Task: estimate the EAM (force field) result for CoAg₃Cu₂ in P4mm.
Answer: cell volume 87.62 Å³ and number of formula units Z 1

Q: What does r2SCAN+rVV10 give for La₃CI₅ in P1̄?
A: The cell volume (18 atoms) is 676.3 Å³.

Task: estimate the DFT (PBEsol) result for RbSrAs in P4/nmm.
Answer: cell volume 230.9 Å³ and number of atoms in the cell 6

Task: estimate the r2SCAN meta-GGA result for rhodium aluminide in P4₂/mmc.
Answer: cell volume 112.1 Å³ and number of atoms in the cell 8

Q: What does r2SCAN meta-GGA give for YAgSn in P6₃mc?
A: The cell volume is 142.8 Å³ and the number of formula units Z is 2.

Q: What does DFT (PBE) give for Zr6Au2O in I4/mmm?
A: The cell volume (Z = 2) is 349.9 Å³.

Task: estimate the r2SCAN+rVV10 result for magnesium bismuthate in P4₂/mnm.
Answer: cell volume 226.8 Å³ and number of atoms in the cell 18

Q: What does r2SCAN meta-GGA give for Sr₂Ru₂Rh₃B₄ in Fmmm?
A: The cell volume is 633.6 Å³, the number of atoms in the cell is 44 and the volume per atom is 14.40 Å³.